DFT results

PBE predicts that MnS (P6$_3$/mmc) (remark: not the ground state) has a volume of the unit cell of 65.25 Å³ and a number of formula units Z of 2.

PBEsol predicts that ScAlN$_2$ (P4/mmm) has a volume of the unit cell of 39.79 Å³ and a number of formula units Z of 1.

LDA predicts that L10 PtMn (remark: doubtful: the run may have ended in a false, metastable or unconverged electronic or spin state) has a volume of the unit cell (Z = 1) of 26.69 Å³ and a volume per atom of 13.35 Å³.

PBEsol predicts that TiVSi2 (Immm) has a volume of the unit cell (8 atoms) of 107.2 Å³ and a volume per atom of 13.40 Å³.

r2SCAN predicts that YMg2Au2Zn2 (R-3m) has a volume of the unit cell (hexagonal axes, 21 atoms) of 410.8 Å³.

r2SCAN gives LaCuO3 (R-3c) a volume of the unit cell (hexagonal axes) of 344.4 Å³ and a number of atoms in the cell of 30.

PET-OMat-S (machine-learned potential) predicts that CrZn$_3$ (I4/mmm) has a volume of the unit cell (Z = 4) of 230.3 Å³.

CAM-B3LYP gives HgTe (F-43m) a volume of the unit cell of 282.5 Å³, a number of formula units Z of 4 and a volume per atom of 35.31 Å³.

r²SCAN+rVV10 gives FrK$_2$Cu$_3$P$_2$ (R-3m) a volume of the unit cell (hexagonal axes) of 585.8 Å³ and a number of atoms in the cell of 24.

r²SCAN+rVV10 predicts that BaGe2H (P3m1) has a volume of the unit cell of 86.64 Å³ and a number of atoms in the cell of 4.

r2SCAN gives CsVB2O6 (Cc) a volume of the unit cell of 580.8 Å³, a number of formula units Z of 4 and a volume per atom of 14.52 Å³.

r2SCAN gives Au$_5$Ge$_3$F (P1) a volume of the unit cell (18 atoms) of 348.8 Å³.